optB86b-vdW run on Fe2As in P4/nmm finished: spin contribution to the Fe magnetic moment = 2.13 μ_B; vs measured: ordered moment = 2.05 μB (Cu2Sb type, for Fe, site M(II))
revPBE run on epsilon-FeSi in P213 finished: spin contribution to the Fe magnetic moment = 0.00 μ_B
DFT (LDA) run on kagome Sn2Fe3 finished: spin contribution to the Fe magnetic moment = 1.80 μ_B; vs measured: ordered moment = 2.02 μB (rhombohedral, for Fe, 4.2 K)
DFT-PBEsol run on γ′-Fe4N in Pm-3m finished: spin contribution to the Fe magnetic moment = 2.88 μ_B; vs measured: ordered moment = 2 μB (for Fe, face-centre site)
B3LYP run on Fe2Ca3Si3O12 garnet finished: spin contribution to the Fe magnetic moment = 4.05 μ_B